Computed values

Zr3Ru5B2 in #127 was studied in r2SCAN meta-GGA, where its ΔEf equals -0.68 eV per atom.

KBa2NpS5 in #71 was studied in HSE06 hybrid DFT, where its calculated minimum direct band gap equals 1.49 eV.

W7MoSe16 in #187 was studied in HSE06 hybrid DFT, where its calculated SOC-corrected band gap equals 1.40 eV.

LaMgSn in Pnma was studied in r2SCAN meta-GGA, where its magnetic moment equals 0.26 μB per atom.

Sr7NiGa16Te16Se16 in #3 was studied in HSEsol, where its calculated bandgap equals 1.56 eV.

Within r2SCAN meta-GGA, Sr2Ni3CuAs4 in P-4m2 (remark: metallic, and in good metals electrons carry most of the heat) is found to have a B/G of 1.97, a compressional wave velocity of 4.87 km s⁻¹, a transverse sound velocity of 2.68 km s⁻¹, an average sound velocity of 2.98 km s⁻¹, a Debye temperature of 342 K and a minimum phonon thermal conductivity of 0.84 W/m·K.

The (100) facet of Bi2O2(TeO3) in #39 was studied in r²SCAN+rVV10, where its surface ionization potential equals 5.69 eV.

Within HSE06 hybrid DFT, Al9Si2O16(BO3) in Cm is found to have an ε_inf of 2.64, a refr. index of 1.63, a birefringence magnitude of 0.027, an electronic zero-frequency reflectivity R(0) of 0.057 and a high-frequency polarizability α∞ of 27.6 Å³ per formula unit.

Zn2SiO4 in #121 (-0.5% [001] uniaxial strain) was studied in LDA+U, where its strain energy equals 0.056 meV atom⁻¹ and its uniaxial stress (+ tensile, − compressive) equals -0.264 GPa.

Within r²SCAN+rVV10, CsTlHg2Cl6 in C2/c is found to have a mean Bader charge on cesium atoms of 0.87 e, a mean Bader charge on thallium atoms of 0.72 e, a mean Bader charge on mercury atoms of 0.91 e and a mean Bader charge on chlorine atoms of -0.57 e.

K4RuSn4 in #124 was studied in r2SCAN meta-GGA, where its average volume per atom equals 36.0 Å³/atom.

Ta-site Ti (Ti_Ta) in BaTa2O6 in #162 was studied in r²SCAN with HSE06 band edges (remark: further charges may be stable), where its (-2/-1) charge transition level above the VBM equals 5.39 eV and its (-2/-1) charge transition level below the CBM equals 0.54 eV.